Compound & Symmetry & Method & Remark & Result \\
\hline
YMg2Rh4Sn & R-3m & r2SCAN meta-GGA & - & elastic modulus c11 231 GPa; elastic modulus c12 97.4 GPa; elastic modulus c13 90.3 GPa; elastic modulus c33 234 GPa; elastic modulus c44 63.3 GPa; elastic modulus c14 -1.8 GPa \\
SnKF₃ & P1̄ & r2SCAN meta-GGA & - & elastic modulus c45 -0.5 GPa; elastic modulus c46 3.2 GPa; elastic modulus c56 1.7 GPa \\
Zr₂HfSc₃N₆ & C2/m & r2SCAN meta-GGA & - & elastic modulus c11 475 GPa; elastic modulus c12 116 GPa; elastic modulus c13 126 GPa; elastic modulus c22 477 GPa; elastic modulus c23 127 GPa; elastic modulus c33 458 GPa \\
V₂TaGe₆ & C222 & r2SCAN meta-GGA & - & elastic modulus c44 108 GPa; elastic modulus c55 110 GPa; elastic modulus c66 109 GPa \\
C₁₆H₂₂O₂ & P1̄ & r2SCAN+rVV10 & - & elastic modulus c45 -3.5 GPa; elastic modulus c46 -3.2 GPa; elastic modulus c56 0.9 GPa \\
ilmenite-type ZnGeO₃ & R3̄ & r2SCAN meta-GGA & - & elastic modulus c15 -4.0 GPa \\
CdMgTe₂ & P3m1 & r2SCAN+rVV10 & elastically unstable & elastic modulus c11 19.6 GPa; elastic modulus c12 60.1 GPa; elastic modulus c13 21.5 GPa; elastic modulus c33 77.3 GPa; elastic modulus c44 -7.1 GPa; elastic modulus c14 -26.5 GPa \\
C12H15N3O & P-1 & r2SCAN+rVV10 & - & elastic modulus c45 -1.8 GPa; elastic modulus c46 3.6 GPa; elastic modulus c56 -0.9 GPa \\
NiO₂ & R3̄m & r2SCAN+U+rVV10 & elastically unstable & elastic modulus c11 359 GPa; elastic modulus c12 82.0 GPa; elastic modulus c13 9.5 GPa; elastic modulus c33 38.0 GPa; elastic modulus c44 -6.5 GPa; elastic modulus c14 1.0 GPa \\
GaNi₅As & P4/mmm & r2SCAN meta-GGA & - & elastic modulus c11 275 GPa; elastic modulus c12 136 GPa; elastic modulus c13 155 GPa; elastic modulus c33 267 GPa; elastic modulus c44 111 GPa; elastic modulus c66 95.8 GPa \\
TaHf₃C₄ & Cmmm & r2SCAN meta-GGA & - & elastic modulus c44 205 GPa; elastic modulus c55 230 GPa; elastic modulus c66 206 GPa \\
Ag₂Mg₃La₂ & C2/m & r2SCAN meta-GGA & - & elastic modulus c46 0.1 GPa \\
GaCu₂PtSc₄ & R3̄m & r2SCAN meta-GGA & - & elastic modulus c11 174 GPa; elastic modulus c12 78.5 GPa; elastic modulus c13 62.8 GPa; elastic modulus c33 193 GPa; elastic modulus c44 44.9 GPa; elastic modulus c14 -16.3 GPa \\
Sc₄Sb₂TeSe & P2/m & r2SCAN meta-GGA & - & elastic modulus c44 56.7 GPa; elastic modulus c55 57.4 GPa; elastic modulus c66 44.5 GPa; elastic modulus c15 -18.9 GPa; elastic modulus c25 18.2 GPa; elastic modulus c35 0.8 GPa \\
Cu₂Ni₃La & P6/mmm & r2SCAN meta-GGA & - & elastic modulus c11 202 GPa; elastic modulus c12 105 GPa; elastic modulus c13 89.9 GPa; elastic modulus c33 250 GPa; elastic modulus c44 53.3 GPa \\
AlZn₂Mg₃ & Fd3̄m & r2SCAN meta-GGA & - & elastic modulus c11 111 GPa; elastic modulus c12 35.1 GPa; elastic modulus c44 33.8 GPa \\
Ga₅Sc₄La & P4/mmm & r2SCAN meta-GGA & - & elastic modulus c11 91.8 GPa; elastic modulus c12 71.1 GPa; elastic modulus c13 64.1 GPa; elastic modulus c33 109 GPa; elastic modulus c44 66.6 GPa; elastic modulus c66 67.0 GPa \\
InPSeS₃ & P1 & r2SCAN+rVV10 & - & elastic modulus c24 -2.5 GPa; elastic modulus c25 2.1 GPa; elastic modulus c26 -2.1 GPa; elastic modulus c34 -1.6 GPa; elastic modulus c35 2.2 GPa; elastic modulus c36 0.9 GPa \\
ZnIn2SeS3 & P2/m & r2SCAN+rVV10 & - & elastic modulus c11 105 GPa; elastic modulus c12 44.0 GPa; elastic modulus c13 22.1 GPa; elastic modulus c22 103 GPa; elastic modulus c23 22.1 GPa; elastic modulus c33 51.5 GPa \\
NiLa₂PN & P2₁/m & r2SCAN meta-GGA & - & elastic modulus c44 60.9 GPa; elastic modulus c55 34.6 GPa; elastic modulus c66 48.1 GPa; elastic modulus c15 4.9 GPa; elastic modulus c25 2.7 GPa; elastic modulus c35 -5.3 GPa \\
Y₄Ca₃S₈ & C2/m & r2SCAN meta-GGA & - & elastic modulus c44 34.1 GPa; elastic modulus c55 36.4 GPa; elastic modulus c66 36.6 GPa; elastic modulus c15 -2.8 GPa; elastic modulus c25 0.5 GPa; elastic modulus c35 -2.4 GPa \\
NiCoLa₂Si₄ & Amm2 & r2SCAN meta-GGA & - & elastic modulus c11 206 GPa; elastic modulus c12 64.1 GPa; elastic modulus c13 82.6 GPa; elastic modulus c22 173 GPa; elastic modulus c23 72.7 GPa; elastic modulus c33 182 GPa \\
MoTe₂ & C2/m & r2SCAN+rVV10 & - & elastic modulus c46 -9.0 GPa \\
K2CoF4 & C2/m & r2SCAN+U & - & elastic modulus c11 87.9 GPa; elastic modulus c12 41.5 GPa; elastic modulus c13 31.6 GPa; elastic modulus c22 86.0 GPa; elastic modulus c23 31.7 GPa; elastic modulus c33 95.3 GPa \\
La(H₂PO₂)₃·H₂O & P1̄ & r2SCAN+rVV10 & - & elastic modulus c44 7.7 GPa; elastic modulus c55 5.2 GPa; elastic modulus c66 9.4 GPa; elastic modulus c14 0.3 GPa; elastic modulus c15 -2.1 GPa; elastic modulus c16 -0.5 GPa \\
NbAgS₃ & Cmcm & r2SCAN meta-GGA & - & elastic modulus c44 49.9 GPa; elastic modulus c55 54.5 GPa; elastic modulus c66 8.6 GPa \\
NiCoLa & Imma & r2SCAN meta-GGA & - & elastic modulus c44 27.4 GPa; elastic modulus c55 33.8 GPa; elastic modulus c66 26.9 GPa \\
Sn₂AgTe₃ & Immm & r2SCAN+rVV10 & - & elastic modulus c11 84.3 GPa; elastic modulus c12 27.4 GPa; elastic modulus c13 51.1 GPa; elastic modulus c22 112 GPa; elastic modulus c23 27.1 GPa; elastic modulus c33 81.7 GPa \\
ThRhBi & F-43m & r2SCAN+rVV10 & - & elastic modulus c11 205 GPa; elastic modulus c12 71.1 GPa; elastic modulus c44 35.4 GPa \\
Sr2In2Bi2Sb & C2/m & r2SCAN+rVV10 & - & elastic modulus c11 72.6 GPa; elastic modulus c12 9.0 GPa; elastic modulus c13 21.2 GPa; elastic modulus c22 58.1 GPa; elastic modulus c23 24.7 GPa; elastic modulus c33 58.2 GPa \\
Al₂Cu₂La & I4/mmm & r2SCAN meta-GGA & - & elastic modulus c11 149 GPa; elastic modulus c12 46.8 GPa; elastic modulus c13 73.6 GPa; elastic modulus c33 122 GPa; elastic modulus c44 60.6 GPa; elastic modulus c66 26.9 GPa \\
C₉H₁₄Br₂O₂ & P1̄ & r2SCAN+rVV10 & - & elastic modulus c24 1.3 GPa; elastic modulus c25 -0.3 GPa; elastic modulus c26 -0.1 GPa; elastic modulus c34 -0.6 GPa; elastic modulus c35 2.0 GPa; elastic modulus c36 0.5 GPa \\